Computed values

## SrIr₂GaSn (P4/nmm)
r²SCAN results
unscreened Drude plasma energy: 3.81 eV
minimum principal-axis bare plasma energy ħω_p,min: 3.13 eV
ħω of the lowest plasmon: 13.33 eV
localized surface plasmon resonance quality factor −ε_1/ε_2 at 633 nm: 0.12
solar absorptivity of the opaque material: 42 %
visible light transmittance of a 10 nm film: 25 %

## CaFeSi₃ (I4mm)
r²SCAN results
unscreened Drude plasma energy: 2.53 eV
ħω of the lowest plasmon: 16.86 eV
localized surface plasmon resonance quality factor −ε_1/ε_2 at 633 nm: 0.13
solar absorptivity of the opaque material: 42 %
visible light transmittance of a 10 nm film: 27 %
interband ε_2 averaged over 800–2500 nm: 47

## MgHfRuPt (F4̄3m)
r²SCAN results
unscreened Drude plasma energy: 2.23 eV
ħω of the lowest plasmon: 14.34 eV
localized surface plasmon resonance quality factor −ε_1/ε_2 at 633 nm: 0.08
solar absorptivity of the opaque material: 42 %
visible light transmittance of a 10 nm film: 35 %
interband ε_2 averaged over 800–2500 nm: 55

## SrTaGe₃ (P6₃/mmc)
r²SCAN results
unscreened Drude plasma energy: 3.22 eV
minimum principal-axis bare plasma energy ħω_p,min: 2.84 eV
ħω of the lowest plasmon: 15.55 eV
solar absorptivity of the opaque material: 48 %
visible light transmittance of a 10 nm film: 23 %
spectral extent of optical hyperbolicity: 0.00 eV

## Ca4PdPt (C2/c)
r²SCAN results
unscreened Drude plasma energy: 2.14 eV
minimum principal-axis bare plasma energy ħω_p,min: 1.89 eV
ħω of the lowest plasmon: 9.83 eV
localized surface plasmon resonance quality factor −ε_1/ε_2 at 633 nm: 0.95
solar absorptivity of the opaque material: 38 %
visible light transmittance of a 10 nm film: 52 %

## RhZnAl2 (I-4m2)
r²SCAN results
unscreened Drude plasma energy: 5.85 eV
minimum principal-axis bare plasma energy ħω_p,min: 4.83 eV
ħω of the lowest plasmon: 17.22 eV
solar absorptivity of the opaque material: 46 %
visible light transmittance of a 10 nm film: 32 %
spectral extent of optical hyperbolicity: 0.00 eV

## SrPdBi (Pnma)
r2SCAN+rVV10 results
unscreened Drude plasma energy: 3.22 eV
minimum principal-axis bare plasma energy ħω_p,min: 2.56 eV
ħω of the lowest plasmon: 11.96 eV
solar absorptivity of the opaque material: 56 %
visible light transmittance of a 10 nm film: 40 %
spectral extent of optical hyperbolicity: 0.00 eV

## TiPd3Cu (Cmcm)
r²SCAN results
unscreened Drude plasma energy: 3.80 eV
minimum principal-axis bare plasma energy ħω_p,min: 2.96 eV
ħω of the lowest plasmon: 9.08 eV
solar absorptivity of the opaque material: 40 %
visible light transmittance of a 10 nm film: 13 %
spectral extent of optical hyperbolicity: 0.00 eV